Computed values

Task: estimate the r²SCAN+rVV10 result for Bi15Te22 (space group Cm) (without spin polarization).
Answer: mean atomic volume 41.8 Å³/atom

Q: What does PBEsol give for In5NP2As2 (space group R3m) (under an applied pressure of 2 GPa)?
A: The mean atomic volume is 23.7 Å³/atom.

Task: estimate the PET-OMat-S (machine-learned potential) result for BaAuSn (space group Pmmm).
Answer: mean atomic volume 32.9 Å³/atom

Q: What does PBEsol give for Ba6MoWO12 (space group R-3) (-2% biaxial strain parallel to (10-10))?
A: The mean atomic volume is 17.7 Å³/atom.

Task: estimate the r²SCAN+U result for BaFeCr2O8 (space group P-1).
Answer: mean atomic volume 15.1 Å³/atom

Task: estimate the r²SCAN+rVV10 result for C12H12Cl4N10Zn (space group P-1).
Answer: mean atomic volume 11.9 Å³/atom

Task: estimate the r2SCAN result for Rb2RuBr2F4 (space group P-1).
Answer: mean atomic volume 23.6 Å³/atom

Q: What does r²SCAN+rVV10 give for Ba2GaAl (space group R3m)?
A: The mean atomic volume is 39.8 Å³/atom.

Q: What does r2SCAN give for YSc2GeC (space group P4/mmm)?
A: The mean atomic volume is 19.1 Å³/atom.

Task: estimate the r²SCAN+rVV10 result for Ag3ZrTe4 (space group P-43m).
Answer: mean atomic volume 31.7 Å³/atom

Task: estimate the r²SCAN+D3(BJ)-ATM result for TiMo5Si4 (space group P4/mmm).
Answer: mean atomic volume 14.2 Å³/atom

Task: estimate the r²SCAN+rVV10 result for La3CuO5 (space group P21/m).
Answer: mean atomic volume 17.2 Å³/atom

Q: What does PBEsol give for Ba2P (space group I4/mmm)?
A: The mean atomic volume is 33.6 Å³/atom.

Q: What does r2SCAN give for ε1-Cu3Ge (space group Pmmn)?
A: The mean atomic volume is 12.4 Å³/atom.

Q: What does MACE-MPA-0 (machine-learned potential) give for MoSi3C4 (space group Cm)?
A: The mean atomic volume is 11.2 Å³/atom.

Task: estimate the PBEsol result for TiPdSi (space group P-62m).
Answer: mean atomic volume 14.5 Å³/atom